ZnTiAs2O6 (Pm) by HSE06 → calculated electronic band gap 4.07 eV
Al3Ru4Ti (P4/mmm, No. 123) by SCAN → N(E) within ~0.2 eV of EF 0.657 states/eV per atom